DFT results

BaCaIr2O8 (space group C2) by r2SCAN -> lattice constant a 7.277 Å, lattice constant b 9.126 Å, lattice constant c 6.197 Å, density 6.144 g/cm³, mean distance to the nearest neighbour 1.997 Å, β of the conventional cell 115.0 °
KSr(BH4)3 (space group Pna21) by r2SCAN -> electron mass (along c) 1.1 m_e, electron mass (along b) 2.8 m_e, electron mass (along a) 3.8 m_e
MgZr3Ru2 (space group P4/mmm) by r2SCAN -> resistivity times mean free path along worst axis 34.6 ×10⁻¹⁶ Ω m²
HfZr4Se10 (space group P-3m1) by r²SCAN+rVV10 (remark: without LO-TO splitting) -> top optical phonon 266 cm-1
Y3Ru2Au (space group P4/mmm) by r2SCAN -> plasma frequency 4.73 eV, rms Fermi velocity 6.07 ×10⁵ m/s, resistivity times mean free path 14.0 ×10⁻¹⁶ Ω m², lowest plasma frequency 3.86 eV, highest plasma frequency 6.11 eV, resistivity times mean free path along best axis 8.45 ×10⁻¹⁶ Ω m²
TlUTiTe5 (space group Pmma) by r²SCAN+rVV10 -> field gradient Vzz (Tl) -5.21 ×10²¹ V/m², field gradient's asymmetry (Tl) 0.64, field gradient Vzz (Ti) -3.02 ×10²¹ V/m², field gradient's asymmetry (Ti) 0.11, quadrupole coupling size (Ti) 18.0 MHz, highest NQR line (Ti) 3.85 MHz
Bi2Te3 (space group R3m), 600 K by r²SCAN+rVV10 -> lattice thermal conductivity within one 100 nm grain (a) 0.81 W/(m K), lattice thermal conductivity within one 100 nm grain (b) 0.81 W/(m K), lattice thermal conductivity within one 100 nm grain (c) 0.24 W/(m K)
Ti5CrFe4 (space group P4/mmm) by r2SCAN -> plasma frequency 3.53 eV, rms Fermi velocity 3.77 ×10⁵ m/s, resistivity times mean free path 17.5 ×10⁻¹⁶ Ω m², lowest plasma frequency 2.79 eV, highest plasma frequency 3.84 eV, resistivity times mean free path along best axis 14.2 ×10⁻¹⁶ Ω m²